Q: What does DD-RSH-CAM give for V_O in H-type lanthanum pyrosilicate (2i position, fractional coordinates 0.06, 0.98, 0.15) (remark: further charges may be stable)?
A: The (−1/−2) double acceptor level above the valence band is 7.64 eV and the (−1/−2) double acceptor level below the conduction band is 0.92 eV.

Task: estimate the r²SCAN+U result for caesium ferrate [Pnma].
Answer: bulk modulus 26 GPa